DFT results

At the r2SCAN level, La2Mn2NSi2 (space group C2/m) shows an energy above hull (E_hull) of 35 meV per atom, a cohesive energy per atom of 4.92 eV/atom, a DOS at the Fermi level of 0.28 per eV per atom, a bare Sommerfeld coefficient of 4.62 mJ/(mol K²) and a mass density of 5.79 g/cc.

At the r2SCAN level, Li3CeP2 (space group P-3m1) shows an energy above hull (E_hull) of 0.0 meV per atom, a cohesive energy per atom of 3.71 eV/atom, a DOS at the Fermi level of 0.06 per eV per atom, a bare Sommerfeld coefficient of 0.90 mJ/(mol K²) and a mass density of 3.54 g/cc.

At the r2SCAN+rVV10 level, C6H14N4 (space group C2/c) shows a vibrational entropy S_vib at T = 50 K of 31 J/(mol K), a vibrational entropy S_vib at T = 100 K of 84 J/(mol K), a vibrational entropy S_vib at T = 200 K of 173 J/(mol K), a vibrational entropy S_vib at T = 298 K of 245 J/(mol K), a vibrational entropy S_vib at T = 600 K of 430 J/(mol K) and a vibrational entropy S_vib at T = 1000 K of 626 J/(mol K).

According to PBEsol+DMFT, SrPd2SnP (space group I4mm) (-2.4% biaxial strain in the (001) plane) has a linear specific heat coefficient γ of 4.395 mJ/(mol K²).

According to PBEsol+DMFT, C3Mo2V2 (space group R3m) (at 4 GPa) has a linear specific heat coefficient γ of 11.529 mJ/(mol K²).

According to r2SCAN, RhS8Sn4 (space group R-3m) has an energy above hull (E_hull) of 56 meV per atom, a cohesive energy per atom of 3.71 eV/atom, a DOS at the Fermi level of 0.25 per eV per atom, a bare Sommerfeld coefficient of 7.5 mJ/(mol K²), a mass density of 4.79 g/cc and a formation enthalpy with spin-orbit coupling of -0.466 eV/atom.

At the PBEsol+DMFT level, the (100) Co5IrNi surface (space group I4mm) (3.8 Å film) shows a linear specific heat coefficient γ of 192.15 mJ/(mol K²).

At the r2SCAN+rVV10 level, RbPdP (space group C2/m) shows an energy above hull (E_hull) of 58 meV per atom, a cohesive energy per atom of 3.44 eV/atom, a DOS at the Fermi level of 0.34 per eV per atom, a bare Sommerfeld coefficient of 2.43 mJ/(mol K²) and a mass density of 4.44 g/cc.

According to r2SCAN, Au2Cu6Rh (space group Amm2) has an energy above hull (E_hull) of 87 meV per atom, a cohesive energy per atom of 3.91 eV/atom, a DOS at the Fermi level of 0.34 per eV per atom, a bare Sommerfeld coefficient of 7.11 mJ/(mol K²), a mass density of 12.11 g/cc and a formation enthalpy with spin-orbit coupling of 0.042 eV/atom.

According to PBEsol+DMFT, Ni2RhSc (space group P4/mmm) has a linear specific heat coefficient γ of 24.416 mJ/(mol K²).

According to r2SCAN, InNi6Ti (space group P-6m2) has an energy above hull (E_hull) of 85 meV per atom, a cohesive energy per atom of 4.58 eV/atom, a DOS at the Fermi level of 0.67 per eV per atom, a bare Sommerfeld coefficient of 12.64 mJ/(mol K²) and a mass density of 8.89 g/cc.

At the r2SCAN level, BaCu4Se4 (space group I4/m) shows an energy above hull (E_hull) of 99 meV per atom, a cohesive energy per atom of 3.67 eV/atom, a DOS at the Fermi level of 0.81 per eV per atom, a bare Sommerfeld coefficient of 17.10 mJ/(mol K²) and a mass density of 6.02 g/cc.

At the r2SCAN level, Ba4PbSbO8 (space group Cmmm) shows an energy above hull (E_hull) of 24 meV per atom, a cohesive energy per atom of 4.96 eV/atom, a DOS at the Fermi level of 0.19 per eV per atom, a bare Sommerfeld coefficient of 6.3 mJ/(mol K²), a mass density of 6.81 g/cc and a formation enthalpy with spin-orbit coupling of -2.345 eV/atom.

At the PBEsol+DMFT level, an isolated sheet of Hf2Se8SnV (space group P2/m) (2 layers) (remark: not the ground state) shows a linear specific heat coefficient γ of 23.15 mJ/(mol K²).

At the PBEsol+DMFT level, C4MoNbSi2 (space group P3m1) shows a linear specific heat coefficient γ of 8.448 mJ/(mol K²).

At the r2SCAN level, Ag3MgZn2 (space group P4/mmm) shows an energy above hull (E_hull) of 13 meV per atom, a cohesive energy per atom of 2.31 eV/atom, a DOS at the Fermi level of 0.25 per eV per atom, a bare Sommerfeld coefficient of 3.54 mJ/(mol K²) and a mass density of 8.12 g/cc.